r²SCAN predicts that tetragonal ZrOS (P4/nmm, #129) has a S_vib(50 K) of 2.1 J/(mol K), a S_vib(100 K) of 11.7 J/(mol K), a S_vib(200 K) of 37.2 J/(mol K), a S_vib(298 K) of 59.4 J/(mol K), a S_vib(600 K) of 106.2 J/(mol K) and a S_vib(1000 K) of 143.1 J/(mol K).
r2SCAN+rVV10 predicts that melt-quenched amorphous Ge28As31Te16Se25 (at.%) (remark: a learned potential made the glass) has a phonon entropy Sph (T = 300 K) of 4.87 k_B per atom and a zero-point energy of 26.6 meV per atom.
r2SCAN+rVV10 predicts that La6Au2ON (P21/c) has an energy above the convex hull of 11 meV per atom, a cohesive energy of the solid of 5.40 eV per atom, a Fermi-level density of states of 0.62 per eV per atom, a γ_bare of 14.6 mJ/(mol K²), a crystallographic density Dx of 8.27 g cm⁻³ and a formation energy per atom including spin-orbit coupling of -1.350 eV per atom.
r²SCAN predicts that Cu5Zn (C2/m, #12) has an energy above the convex hull of 12 meV per atom, a cohesive energy of the solid of 3.53 eV per atom, a Fermi-level density of states of 0.27 per eV per atom, a γ_bare of 3.78 mJ/(mol K²) and a crystallographic density Dx of 9.01 g cm⁻³.
r²SCAN gives LaAu2Al3 (P6/mmm, #191) an energy above the convex hull of 46 meV per atom, a cohesive energy of the solid of 4.30 eV per atom, a Fermi-level density of states of 0.28 per eV per atom, a γ_bare of 3.96 mJ/(mol K²), a crystallographic density Dx of 8.63 g cm⁻³ and a formation energy per atom including spin-orbit coupling of -0.732 eV per atom.
PBEsol+DMFT gives MoPd3 (I4/mmm, #139) an electronic specific heat coefficient of 9.312 mJ/(mol K²).
r2SCAN+U predicts that InCrF4 (C2/c, #15) has a S_vib(50 K) of 21.6 J/(mol K), a S_vib(100 K) of 57.6 J/(mol K), a S_vib(200 K) of 120.0 J/(mol K), a S_vib(298 K) of 167.4 J/(mol K), a S_vib(600 K) of 263.4 J/(mol K) and a S_vib(1000 K) of 337.2 J/(mol K).
r²SCAN predicts that Cr4As3 (Cm, #8) has an energy above the convex hull of 40 meV per atom, a cohesive energy of the solid of 3.53 eV per atom, a Fermi-level density of states of 0.36 per eV per atom, a γ_bare of 6.02 mJ/(mol K²) and a crystallographic density Dx of 6.31 g cm⁻³.
a learned potential, quasi-harmonic to first order, at constant pressure, without any electrons' part, on a structure that the potential relaxed and DFT didn't gives Ba4Re6O19 (I23, #197) a molar heat capacity Cp at 300 K using a machine-learning force field of 560 J/(mol K).
r2SCAN+rVV10 gives C2H5Cl3O (Pca2_1, #29) a constant-volume heat capacity at 50 K of 55 J/(mol K), a constant-volume heat capacity at 100 K of 87 J/(mol K), a constant-volume heat capacity at 200 K of 116 J/(mol K), a constant-volume heat capacity at 298 K of 136 J/(mol K), a constant-volume heat capacity at 600 K of 185 J/(mol K) and a constant-volume heat capacity at 1000 K of 220 J/(mol K).
r²SCAN gives AuAl with 5/12 of the Al sublattice occupied by Pb (remark: it fails the test of stability) a volume change vs. the unreacted elements of 3.88 %, a formation energy (E_form) of -0.2239 eV/atom and an energy above competing phases of 0.0528 eV/atom.
As measured, SrF2 (Fm-3m) has a linear thermal expansion coefficient of 17.5 10⁻⁶/K (270 K, interferometry), a Grüneisen parameter of 1.65 (high-temperature value, thermal expansion), a heat capacity of 69.9 J/(mol K) (295 K) and a standard entropy of 82.1 J/(mol K) (298 K). PET-OMAD-S (machine-learned potential) predicts that cubic SrF2 has a directionally averaged linear coefficient of thermal expansion (CTE) at 300 K of 18.76 ×10⁻⁶ K⁻¹, an overall Grueneisen parameter (T = 300 K) of 1.748, a constant-pressure heat capacity (Cp) at 300 K of 70.14 J/(mol K) and an entropy at 298.15 K of 82.71 J/(mol K).
r2SCAN+rVV10 predicts that La2GeBi (Cmcm, #63) has an energy above the convex hull of 99 meV per atom, a cohesive energy of the solid of 4.80 eV per atom, a Fermi-level density of states of 0.54 per eV per atom, a γ_bare of 5.12 mJ/(mol K²), a crystallographic density Dx of 7.30 g cm⁻³ and a formation energy per atom including spin-orbit coupling of -1.034 eV per atom.
r²SCAN gives Sr2CuO2Cl2 (I4/mmm, #139) a S_vib(50 K) of 14.7 J/(mol K), a S_vib(100 K) of 59.5 J/(mol K), a S_vib(200 K) of 142.1 J/(mol K), a S_vib(298 K) of 202.3 J/(mol K), a S_vib(600 K) of 317.1 J/(mol K) and a S_vib(1000 K) of 404.6 J/(mol K).
r²SCAN gives Sc4Rh2Ag (R-3m) an energy above the convex hull of 57 meV per atom, a cohesive energy of the solid of 4.91 eV per atom, a Fermi-level density of states of 0.59 per eV per atom, a γ_bare of 9.80 mJ/(mol K²) and a crystallographic density Dx of 6.04 g cm⁻³.
r²SCAN predicts that SrAg6Ge2 (P4/mmm, #123) has an energy above the convex hull of 29 meV per atom, a cohesive energy of the solid of 3.15 eV per atom, a Fermi-level density of states of 0.29 per eV per atom, a γ_bare of 6.12 mJ/(mol K²) and a crystallographic density Dx of 8.23 g cm⁻³.
PBEsol, quasi-harmonic to first order, at constant pressure, with the electrons' part, if any predicts that CdAl2S4 (Imma, #74) has a heat capacity at constant pressure at 300 K by PBEsol of 151.9 J/(mol K).
PBEsol+DMFT at 600 K with a fixed double counting gives LaCoAl4 (Pmma) a magnetic-ion character at the poorer band edge in DMFT, set to 0 if gapless or if a wide band determines the gap of 0.00 % and an electronic heat capacity coefficient by DMFT of 3.6 mJ/(mol K²).
PBEsol+DMFT gives RuPt4 (I4/m, #87) an electronic specific heat coefficient of 20.490 mJ/(mol K²).
r²SCAN gives Mg3RhAg (Cmcm, #63) an energy above the convex hull of 36 meV per atom, a cohesive energy of the solid of 2.99 eV per atom, a Fermi-level density of states of 0.37 per eV per atom, a γ_bare of 4.35 mJ/(mol K²) and a crystallographic density Dx of 5.48 g cm⁻³.
r2SCAN+DMFT at 600 K with a fixed double counting predicts that Ti2WMn2C2 (I4/mmm, #139) (double counting: fixed, bands: r2scan, kelvin: 600) has a magnetic-ion character at the poorer band edge in DMFT, set to 0 if gapless or if a wide band determines the gap of 0.00 % and an electronic heat capacity coefficient by DMFT of 20.3 mJ/(mol K²).
r²SCAN predicts that LaRhIr2Ga4 (R-3m, #166) has an energy above the convex hull of 69 meV per atom, a cohesive energy of the solid of 5.07 eV per atom, a Fermi-level density of states of 0.36 per eV per atom, a γ_bare of 6.72 mJ/(mol K²), a crystallographic density Dx of 10.85 g cm⁻³ and a formation energy per atom including spin-orbit coupling of -0.686 eV per atom.
r²SCAN gives Heusler Ni2MnSn (Fm-3m) a S_vib(50 K) of 14.8 J/(mol K), a S_vib(100 K) of 48.0 J/(mol K), a S_vib(200 K) of 102.8 J/(mol K), a S_vib(298 K) of 139.6 J/(mol K), a S_vib(600 K) of 207.6 J/(mol K) and a S_vib(1000 K) of 258.0 J/(mol K).
r²SCAN predicts that La2Co5Zn5 (Pmmm, #47) has an energy above the convex hull of 107 meV per atom, a cohesive energy of the solid of 3.36 eV per atom, a Fermi-level density of states of 0.58 per eV per atom, a γ_bare of 16.3 mJ/(mol K²) and a crystallographic density Dx of 7.73 g cm⁻³.
PBEsol+DMFT gives Fe3Al4 (I4/mmm) an electronic specific heat coefficient of 151.48 mJ/(mol K²).
PBEsol+DMFT gives Co3Se2 (Cmcm, #63) an electronic specific heat coefficient of 20.460 mJ/(mol K²).
r²SCAN gives V2MnIr (F-43m, #216) an energy above the convex hull of 0.0 meV per atom, a cohesive energy of the solid of 5.42 eV per atom, a Fermi-level density of states of 0.10 per eV per atom, a γ_bare of 0.88 mJ/(mol K²), a crystallographic density Dx of 10.62 g cm⁻³ and a formation energy per atom including spin-orbit coupling of -0.500 eV per atom.
PBEsol+DMFT gives WMn2InB4 (Pmmm, #47) an electronic specific heat coefficient of 50.016 mJ/(mol K²).
a learned potential, harmonic, on a structure that the potential relaxed and DFT didn't gives CaCu5-type SrCu5 an upper-to-lower edge frequency ratio of the lowest phonon band gap (machine-learning potential, 1 if no gap) of 1, a MLIP zero-point energy E_ZPE of 26.0 meV per atom and a vibrational contribution to the entropy at T = 298 K (ML potential) of 221.4 J/(mol K).
r2SCAN+rVV10 gives K3MnSc3Te8 (R-3m) an energy above the convex hull of 52 meV per atom, a cohesive energy of the solid of 3.81 eV per atom, a Fermi-level density of states of 0.23 per eV per atom, a γ_bare of 8.2 mJ/(mol K²), a crystallographic density Dx of 4.46 g cm⁻³ and a formation energy per atom including spin-orbit coupling of -1.214 eV per atom.
r²SCAN predicts that ordered Sr0.5Ca0.5Ag (P4/mmm, #123) has an energy above the convex hull of 62 meV per atom, a cohesive energy of the solid of 2.64 eV per atom, a Fermi-level density of states of 0.78 per eV per atom, a γ_bare of 3.68 mJ/(mol K²) and a crystallographic density Dx of 5.22 g cm⁻³.
PBEsol+DMFT predicts that infinite-layer GdNiO2 (at 12 GPa) has an electronic specific heat coefficient of 18.152 mJ/(mol K²).